When α-GaGeTe is calculated with r²SCAN+rVV10, the cell volume V (hexagonal axes, Z = 6) is 498.2 Å³.

We ran HSE06 on Pd7Cd [Fm-3m] and found that its cell volume (32 atoms) is 492.6 Å³.

We ran r2SCAN on TiPt$_{3}$Li$_{2}$ [Cmmm, #65] and found that its cell volume is 165.6 Å³ and its number of formula units Z is 2.

When Cd$_{5}$Pb$_{3}$Te$_{8}$ [Cm, #8] is calculated with PET-OMAD-S (machine-learned potential), the conventional cell volume (Z = 2) is 1112 Å³.

We ran r2SCAN on TiMoRe2 [R3m] and found that its cell volume V (hexagonal axes, 24 atoms) is 361.0 Å³ and its volume per atom is 15.04 Å³.

We ran PBEsol on Ba$_{2}$AgAuO$_{4}$ [P4/mmm, #123] and found that its volume of the unit cell (8 atoms) is 145.1 Å³ and its volume per atom is 18.13 Å³.

When auricupride (AuCu$_{3}$) is calculated with EAM (force field), the cell volume (Z = 1) is 52.74 Å³ and the volume per atom is 13.18 Å³.

We ran r²SCAN+rVV10 on KBi2 [C2/m] and found that its conventional cell volume (Z = 4) is 459.0 Å³.

When Sr$_{2}$PaN$_{2}$ [P$\bar{3}$m1, #164] is calculated with vdW-DF-cx, the cell volume V is 108.2 Å³ and the number of formula units Z is 1.

We ran vdW-DF3-opt2 on Ti$_{2}$ZrVGe$_{2}$ [P$\bar{4}$m2, #115] and found that its cell volume V is 99.12 Å³ and its number of atoms in the cell is 6.

We ran LDA on Mo$_{3}$Cu$_{2}$Al [P4/mmm, #123] and found that its unit cell volume (Z = 1) is 81.03 Å³ and its volume per atom is 13.51 Å³.

We ran r2SCAN on Rb2GaAlSn4 [I-42d] and found that its volume of the unit cell (32 atoms) is 985.3 Å³.

When Ta$_{8}$VCr$_{3}$Fe$_{4}$ [P4/mmm, #123] is calculated with PBEsol, the unit-cell volume (16 atoms) is 225.7 Å³.

We ran r²SCAN+U on CoAlO$_{3}$ [C2/m, #12] and found that its conventional cell volume (20 atoms) is 186.4 Å³.

We ran r2SCAN on CuHg3S4 [Pmn21] and found that its unit cell volume (Z = 2) is 374.9 Å³.

We ran SevenNet-0 (machine-learned potential) on SrNi2Ga2 [I4/mmm] and found that its unit cell volume is 188.2 Å³, its number of formula units Z is 2 and its volume per atom is 18.82 Å³.